Computed values

1. orthorhombic SrPd2In5 in Immm: r²SCAN superconducting transition temperature for μ* = 0.10 0.00 K, superconducting transition temperature for μ* = 0.16 0.00 K
2. hexagonal Ca2Ni12As7 in P-6: GGA-PBEsol superconducting transition temperature for μ* = 0.10 0.87 K, superconducting transition temperature for μ* = 0.16 0.16 K
3. SrCuSn2 in Cmcm: PBEsol with spin–orbit coupling superconducting transition temperature for μ* = 0.10 1.0 K, superconducting transition temperature for μ* = 0.16 0.32 K
4. cubic ZrCu5 in F-43m: r²SCAN superconducting transition temperature for μ* = 0.10 1.5 K, superconducting transition temperature for μ* = 0.16 0.38 K